First-principles data

Crystal	Symmetry	System	Theory	Remark	ion-clamped dielectric constant (Eg increased to the HSE06 value)	Static dielectric constant with the band gap corrected to the HSE06 value
PrInO3	Pnma	-	PBEsol, with the gap widened to HSE06's	4f levels left out	4.3	25.4
rhombohedral GeTe	-	carriers: holes	PBEsol, with the gap widened to HSE06's	-	30.6	62.8
InAlTe2	P63mc	carriers: holes	PBEsol, with the gap widened to HSE06's	-	7.5	9.2
AlN	-	-	PBEsol, with the gap widened to HSE06's	-	4.0	7.9